Simulation summary

Crystal	Space group	Theory	Result	lab value
BaMgGe	P6_3/mmc	r²SCAN	convex hull distance ΔE_hull 89 meV atom⁻¹; cohesive energy per atom 3.10 eV per atom; density 4.19 g/cm3	BaMgGe (anti-PbFCl type, P4/nmm): density 4.56 g/cm³ (from cell volume, X-ray)
Rb3IO4	Imm2	r²SCAN	convex hull distance ΔE_hull 77 meV atom⁻¹; cohesive energy per atom 3.07 eV per atom; density 4.26 g/cm3; spin-orbit-corrected formation energy per atom -1.204 eV per atom	-
Gd3Si2O6Cl5	C2/m	r²SCAN	convex hull distance ΔE_hull 2 meV atom⁻¹; cohesive energy per atom 5.86 eV per atom; density 4.16 g/cm3	-
SrMg2Al2N4	Cm	r²SCAN	convex hull distance ΔE_hull 14 meV atom⁻¹; cohesive energy per atom 4.76 eV per atom; density 3.69 g/cm3	-
YInSe3	P2_1/m	r2SCAN+rVV10	convex hull distance ΔE_hull 79 meV atom⁻¹; cohesive energy per atom 4.37 eV per atom; density 4.91 g/cm3	-
Ni2Fe3V(PO4)6	R3	r2SCAN+U	convex hull distance ΔE_hull 30 meV atom⁻¹; density 3.53 g/cm3	-
K4BiNp3O12	C2/m	r²SCAN	convex hull distance ΔE_hull 2 meV atom⁻¹; cohesive energy per atom 5.30 eV per atom; density 6.63 g/cm3; spin-orbit-corrected formation energy per atom -2.668 eV per atom	-
Sr6Bi3P	P21/c	r2SCAN+rVV10	convex hull distance ΔE_hull 54 meV atom⁻¹; cohesive energy per atom 3.40 eV per atom; density 4.93 g/cm3; spin-orbit-corrected formation energy per atom -1.103 eV per atom	-
Th3WN6	Cmc21	r²SCAN	convex hull distance ΔE_hull 0.0 meV atom⁻¹; cohesive energy per atom 7.13 eV per atom; density 9.90 g/cm3; spin-orbit-corrected formation energy per atom -1.666 eV per atom	-
LiSrN	P4_2/mmc	r²SCAN	convex hull distance ΔE_hull 0.0 meV atom⁻¹; cohesive energy per atom 3.33 eV per atom; density 3.34 g/cm3	-
Na3La2CeS6	C2/m	r2SCAN+rVV10	convex hull distance ΔE_hull 0.0 meV atom⁻¹; cohesive energy per atom 5.00 eV per atom; density 3.77 g/cm3	-
InIBr	C2	r2SCAN+rVV10	convex hull distance ΔE_hull 41 meV atom⁻¹; cohesive energy per atom 2.58 eV per atom; density 4.48 g/cm3; spin-orbit-corrected formation energy per atom -0.712 eV per atom	-
SrBiCoRuO6	Pc	r2SCAN+U	convex hull distance ΔE_hull 7 meV atom⁻¹; density 7.40 g/cm3; spin-orbit-corrected formation energy per atom -1.701 eV per atom	-
Rb2NaNpF6	P-1	r²SCAN	convex hull distance ΔE_hull 57 meV atom⁻¹; cohesive energy per atom 4.61 eV per atom; density 4.90 g/cm3; spin-orbit-corrected formation energy per atom -3.367 eV per atom	-
wurtzite indium(III) arsenide	P6_3mc	r2SCAN+rVV10	convex hull distance ΔE_hull 7 meV atom⁻¹; cohesive energy per atom 3.21 eV per atom; density 5.60 g/cm3	InAs (F-43m): cohesive energy 145 kcal/mol, or 3.14 eV per atom (four-coordinate structure); InAs (zincblende, F-43m): density 5.667 g/cm³
C20H20F4N8O10	P-1	r2SCAN+rVV10	convex hull distance ΔE_hull 218 meV atom⁻¹; cohesive energy per atom 4.92 eV per atom; density 1.80 g/cm3	-